Computed values

At the SevenNet-0 (machine-learned potential) level, Cs₃KP₂O₆F₂ (space group Pmn2₁) shows a unit cell volume of 581.6 Å³ and a number of formula units Z of 2.
According to r²SCAN, GaAl₅ (space group P6̄m2) has a cell volume V of 97.41 Å³, a number of atoms in the cell of 6 and a volume per atom of 16.23 Å³.
According to MACE-MPA-0+D3(BJ) (machine-learned potential), ScGaO₃ (space group Pcca) has a cell volume V of 234.7 Å³ and a number of atoms in the cell of 20.
According to LDA, Sr₄PBiO (space group I4mm) has a unit cell volume (14 atoms) of 387.6 Å³.